Computed values

1. Rb₂PbTe₂ in Ibam: hybrid DFT (HSE06) cell volume V 955.9 Å³, number of atoms in the cell 20
2. InAlSi₂ in P4/mmm: DFT (r2SCAN) cell volume V (4 atoms) 74.53 Å³
3. NbSi₄C₅ in P3m1: GFN1-xTB (tight binding) cell volume V 117.8 Å³, number of atoms in the cell 10
4. AuPSe4 in P-1: r2SCAN+rVV10+SOC cell volume V (Z = 2) 343.4 Å³
5. C₅Si in P3̄m1: PET-MAD-S 1.6 (machine-learned potential) cell volume V 85.93 Å³, number of atoms in the cell 12
6. MgCo6Si5Ge in P-6m2: DFT (r2SCAN) cell volume V (13 atoms) 153.5 Å³, volume per atom 11.81 Å³
7. SrCaNi₂Zn in Imm2: DFT (r2SCAN) cell volume V 204.4 Å³, number of atoms in the cell 10
8. HoCuSb₂ in P4/nmm: r2SCAN+rVV10 cell volume V (Z = 2) 177.4 Å³
9. Ir₃Cu in P4/mmm: DFT (PBEsol) cell volume V (Z = 1) 53.82 Å³
10. TiV₂N in P4/nmm: DFT (r2SCAN) cell volume V 93.36 Å³, number of atoms in the cell 8
11. WHfO4 in Cmmm: MACE-MPA-0 (machine-learned potential) (remark: doubtful: it relaxed to a cell whose proportions differ from the given one's by over 8%) cell volume V 152.0 Å³, number of formula units Z 2, volume per atom 12.67 Å³
12. GaAlAsP in I2₁2₁2₁: DFT (r2SCAN) cell volume V 345.1 Å³, number of formula units Z 4